{"formula": "K in contact with BP(001)", "xc": "DFT-r2SCAN", "interfacial energy [J/m²]": 0.41}
{"formula": "ScNi2 in contact with In2AsP(001)", "xc": "DFT-r2SCAN", "interfacial energy [J/m²]": -0.17}
{"formula": "TiSi2 on CdSe(0001)", "xc": "DFT-r2SCAN", "interfacial energy [J/m²]": 0.72}
{"formula": "Sc in contact with InAs(001)", "xc": "DFT-r2SCAN", "interfacial energy [J/m²]": -2.67}
{"formula": "HfSi2 in contact with N-terminated diamond(110)", "xc": "DFT-r2SCAN", "interfacial energy [J/m²]": 4.43}
{"formula": "CoAl in contact with Si(110)", "xc": "DFT-r2SCAN", "interfacial energy [J/m²]": 0.74}
{"formula": "Cr on α-Ga2O3(0001)", "xc": "DFT-r2SCAN", "interfacial energy [J/m²]": 1.25}
{"formula": "MoRh3 in contact with AlN(0001)", "xc": "DFT-r2SCAN", "interfacial energy [J/m²]": 2.45}